{"compound": "MoCr2Si6", "space_group": "C222", "method": "r²SCAN", "E_above_hull [meV atom⁻¹]": 48, "atomization energy per atom [eV atom⁻¹]": 4.80, "density [g/cm^3]": 5.56}
{"compound": "rock-salt CaS", "system": "T = 300 K", "method": "r²SCAN", "third-order force as a percentage of the second-order force for classical thermal displacements": 16, "percent 4-phonon contribution to τ⁻¹ of heat-carrying phonons": 17, "percentage of lattice thermal conductivity from wave-like tunnelling": 0.00}
{"compound": "Ba3In2Ge2", "space_group": "Immm", "method": "r²SCAN", "density of states at the Fermi level [per eV per atom]": 0.36}
{"compound": "Cs2RbEuCl6", "space_group": "R-3m", "method": "r2SCAN+rVV10", "ab-plane effective electron mass [mₑ]": 25, "conduction-band effective mass along c [mₑ]": 18}